Crystal & Symmetry & Functional & Unit-cell volume [Å³] & Number of formula units Z & Volume per atom [Å³] \\
\hline
K2NpCl7 & C2/c & r2SCAN+U & 1274 & 4 & 31.86 \\